{"formula": "PtSrZn2", "sg": "R-3m, rhombohedral", "xc": "DFT-PBEsol", "resistivity times mean free path, ρλ (mean over directions) [10⁻¹⁶ Ω m²]": 13.32, "resistivity times mean free path, ρλ (in the basal plane) [10⁻¹⁶ Ω m²]": 10.30, "resistivity times mean free path, ρλ (along c) [10⁻¹⁶ Ω m²]": 32.24, "Poisson's ratio (Hill average)": 0.346, "longitudinal speed of sound in a polycrystal [km/s]": 3.448, "transverse speed of sound in a polycrystal [km/s]": 1.674}
{"formula": "CuRu2Zn", "sg": "P4mm, tetragonal", "xc": "DFT-PBEsol", "resistivity times mean free path, ρλ (mean over directions) [10⁻¹⁶ Ω m²]": 10.85, "resistivity times mean free path, ρλ (in the basal plane) [10⁻¹⁶ Ω m²]": 8.271, "resistivity times mean free path, ρλ (along c) [10⁻¹⁶ Ω m²]": 28.79, "Poisson's ratio (Hill average)": 0.282, "longitudinal speed of sound in a polycrystal [km/s]": 5.770, "transverse speed of sound in a polycrystal [km/s]": 3.180}
{"formula": "Au3Ir", "sg": "I4/mmm, tetragonal", "xc": "DFT-PBEsol", "resistivity times mean free path, ρλ (mean over directions) [10⁻¹⁶ Ω m²]": 10.10, "resistivity times mean free path, ρλ (in the basal plane) [10⁻¹⁶ Ω m²]": 9.653, "resistivity times mean free path, ρλ (along c) [10⁻¹⁶ Ω m²]": 11.12, "Poisson's ratio (Hill average)": 0.410, "longitudinal speed of sound in a polycrystal [km/s]": 3.671, "transverse speed of sound in a polycrystal [km/s]": 1.434}
{"formula": "Ge2Nb", "sg": "I4/mmm, tetragonal", "xc": "DFT-PBEsol", "resistivity times mean free path, ρλ (mean over directions) [10⁻¹⁶ Ω m²]": 13.88, "resistivity times mean free path, ρλ (in the basal plane) [10⁻¹⁶ Ω m²]": 12.59, "resistivity times mean free path, ρλ (along c) [10⁻¹⁶ Ω m²]": 17.47, "Poisson's ratio (Hill average)": 0.184, "longitudinal speed of sound in a polycrystal [km/s]": 6.234, "transverse speed of sound in a polycrystal [km/s]": 3.880}